Computed values

Task: estimate the r²SCAN shifted to the HSE06 gap result for K3Sc3SnS8 (R-3m, No. 166).
Answer: calculated absorption onset energy minus bandgap 0.09 eV, optical absorption edge at 10 μm⁻¹ (direct transitions only) 3.19 eV, α_dir(589 nm) 1.3 per μm and theoretical maximum power conversion efficiency of a 0.5 μm thick solar cell from direct absorption 23.7 %

Q: What does r²SCAN shifted to the HSE06 gap give for B2AsP (I-42d, No. 122)?
A: The calculated absorption onset energy minus bandgap is 1.98 eV, the optical absorption edge at 10 μm⁻¹ (direct transitions only) is 4.11 eV, the α_dir(589 nm) is 0.00 per μm and the theoretical maximum power conversion efficiency of a 0.5 μm thick solar cell from direct absorption is 0.4 %.

Q: What does r²SCAN shifted to the HSE06 gap with spin–orbit coupling give for PtSnTe (Pca21)?
A: The calculated absorption onset energy minus bandgap is 0.31 eV, the optical absorption edge at 10 μm⁻¹ (direct transitions only) is 1.10 eV, the α_dir(589 nm) is 50 per μm and the theoretical maximum power conversion efficiency of a 0.5 μm thick solar cell from direct absorption is 0.7 %.

Task: estimate the r²SCAN+rVV10 shifted to the HSE06 gap result for CrNpSe4 (P2/m, No. 10).
Answer: calculated absorption onset energy minus bandgap 0.30 eV, optical absorption edge at 10 μm⁻¹ (direct transitions only) 1.59 eV, α_dir(589 nm) 26 per μm and theoretical maximum power conversion efficiency of a 0.5 μm thick solar cell from direct absorption 22.7 %

Q: What does r²SCAN+U shifted to the HSE06 gap give for BeFe2PaO6 (P1, No. 1)?
A: The calculated absorption onset energy minus bandgap is 0.03 eV, the optical absorption edge at 10 μm⁻¹ (direct transitions only) is 3.45 eV, the α_dir(589 nm) is 2.2 per μm and the theoretical maximum power conversion efficiency of a 0.5 μm thick solar cell from direct absorption is 17.1 %.

Task: estimate the r²SCAN shifted to the HSE06 gap result for CaB2C2 (I4/mcm, No. 140).
Answer: calculated absorption onset energy minus bandgap 0.96 eV, optical absorption edge at 10 μm⁻¹ (direct transitions only) 1.99 eV, α_dir(589 nm) 55 per μm and theoretical maximum power conversion efficiency of a 0.5 μm thick solar cell from direct absorption 10.5 %

Task: estimate the r²SCAN+U shifted to the HSE06 gap result for Tl2HgUI6 (P1, No. 1).
Answer: calculated absorption onset energy minus bandgap 0.11 eV, optical absorption edge at 10 μm⁻¹ (direct transitions only) 4.18 eV, α_dir(589 nm) 0.00 per μm and theoretical maximum power conversion efficiency of a 0.5 μm thick solar cell from direct absorption 11.7 %

Q: What does r²SCAN+rVV10 shifted to the HSE06 gap give for MgCdTeSe (I2_12_12_1, No. 24)?
A: The calculated absorption onset energy minus bandgap is 0.07 eV, the optical absorption edge at 10 μm⁻¹ (direct transitions only) is 3.56 eV, the α_dir(589 nm) is 0.00 per μm and the theoretical maximum power conversion efficiency of a 0.5 μm thick solar cell from direct absorption is 16.8 %.

Q: What does r²SCAN+rVV10 shifted to the HSE06 gap give for CsCuAuBr6 (P1, No. 1)?
A: The calculated absorption onset energy minus bandgap is 0.10 eV, the optical absorption edge at 10 μm⁻¹ (direct transitions only) is 2.14 eV, the α_dir(589 nm) is 5.9 per μm and the theoretical maximum power conversion efficiency of a 0.5 μm thick solar cell from direct absorption is 21.1 %.

Task: estimate the r²SCAN shifted to the HSE06 gap result for BiCuO2 (C2/m, No. 12).
Answer: calculated absorption onset energy minus bandgap 0.59 eV, optical absorption edge at 10 μm⁻¹ (direct transitions only) 3.49 eV, α_dir(589 nm) 0.00 per μm and theoretical maximum power conversion efficiency of a 0.5 μm thick solar cell from direct absorption 7.1 %

Q: What does r²SCAN shifted to the HSE06 gap give for Ag7TaS6 (Cm, No. 8)?
A: The calculated absorption onset energy minus bandgap is 0.52 eV, the optical absorption edge at 10 μm⁻¹ (direct transitions only) is 2.80 eV, the α_dir(589 nm) is 0.44 per μm and the theoretical maximum power conversion efficiency of a 0.5 μm thick solar cell from direct absorption is 13.4 %.

Task: estimate the r²SCAN+rVV10 shifted to the HSE06 gap result for Cs3Ce2ScTe6 (C2/m, No. 12).
Answer: calculated absorption onset energy minus bandgap 1.47 eV, optical absorption edge at 10 μm⁻¹ (direct transitions only) 3.80 eV, α_dir(589 nm) 0.00 per μm and theoretical maximum power conversion efficiency of a 0.5 μm thick solar cell from direct absorption 3.7 %

Task: estimate the r²SCAN+U shifted to the HSE06 gap result for Sr3Mn2O6 (I4/mmm, No. 139).
Answer: calculated absorption onset energy minus bandgap 0.34 eV, optical absorption edge at 10 μm⁻¹ (direct transitions only) 3.86 eV, α_dir(589 nm) 0.00 per μm and theoretical maximum power conversion efficiency of a 0.5 μm thick solar cell from direct absorption 4.2 %

Q: What does r²SCAN+rVV10 shifted to the HSE06 gap give for CuMgScTe3 (P2_1/m, No. 11)?
A: The calculated absorption onset energy minus bandgap is 0.57 eV, the optical absorption edge at 10 μm⁻¹ (direct transitions only) is 2.18 eV, the α_dir(589 nm) is 7.1 per μm and the theoretical maximum power conversion efficiency of a 0.5 μm thick solar cell from direct absorption is 19.0 %.

Q: What does r²SCAN+rVV10 shifted to the HSE06 gap give for SnSb2Te4 (R-3m, No. 166)?
A: The calculated absorption onset energy minus bandgap is 0.16 eV, the optical absorption edge at 10 μm⁻¹ (direct transitions only) is 0.90 eV, the α_dir(589 nm) is 110 per μm and the theoretical maximum power conversion efficiency of a 0.5 μm thick solar cell from direct absorption is 11.8 %.

Q: What does r²SCAN+rVV10 shifted to the HSE06 gap give for Li2PbRuCl8 (P-1)?
A: The calculated absorption onset energy minus bandgap is 0.13 eV, the optical absorption edge at 10 μm⁻¹ (direct transitions only) is 1.58 eV, the α_dir(589 nm) is 10 per μm and the theoretical maximum power conversion efficiency of a 0.5 μm thick solar cell from direct absorption is 27.7 %.